Q: What does r²SCAN+rVV10 give for Cu₃VS₄ [I4̄2m]?
A: The volume of the unit cell is 280.2 Å³ and the number of formula units Z is 2.

Task: estimate the DFT-r2SCAN result for Sr₂AlS₃ [Pmc2₁].
Answer: unit cell volume 626.4 Å³, number of atoms in the cell 24 and volume per atom 26.10 Å³

Task: estimate the DFT-r2SCAN result for YSbSe₃ [Pnma].
Answer: unit cell volume 535.6 Å³ and number of formula units Z 4

Q: What does DFT-r2SCAN give for Ca2Au3 [P4/mbm]?
A: The unit cell volume is 232.0 Å³ and the number of formula units Z is 2.

Q: What does DFT-r2SCAN give for B32 LiZn?
A: The unit cell volume is 226.4 Å³, the number of formula units Z is 8 and the volume per atom is 14.15 Å³.

Q: What does DFT-r2SCAN give for Sr₃PdSn₃Ge₂ [P6̄2m]?
A: The unit cell volume is 235.6 Å³, the number of atoms in the cell is 9 and the volume per atom is 26.18 Å³.

Q: What does DFT-r2SCAN give for Mg₃₆Ir₁₇Au [P4/mmm]?
A: The unit cell volume is 899.6 Å³ and the number of formula units Z is 1.

Q: What does PBE0-1/3 give for CsRb₃Tl₂In₂Te₄ [Pm]?
A: The cell volume is 521.4 Å³ and the number of formula units Z is 1.